1. BiCl6RbSr (space group P-31c): r2SCAN+rVV10 effective mass of conduction electrons within the a–b plane 4.7 m_e, effective mass of electrons along the crystallographic c axis 13 m_e
2. Ag3F8Na3Zn (space group R-3m): r2SCAN effective mass of conduction electrons within the a–b plane 0.63 m_e, effective mass of electrons along the crystallographic c axis 0.56 m_e
3. CaCo2La3O8 (space group Cm): r2SCAN+U effective mass of electrons along the crystallographic b axis 1.2 m_e, effective mass of electrons along the crystallographic c axis 3.2 m_e
4. H7Mg2Na3 (space group I4/mmm): r2SCAN effective mass of conduction electrons within the a–b plane 0.40 m_e, effective mass of electrons along the crystallographic c axis 39 m_e